Computed values

When Rb2TlGaCl6 in P4/mmm is calculated with rev-vdW-DF2, the cell volume is 307.4 Å³ and the number of atoms in the cell is 10. We ran RPBE on osbornite (TiN) and found that its unit cell volume (Z = 4) is 78.30 Å³.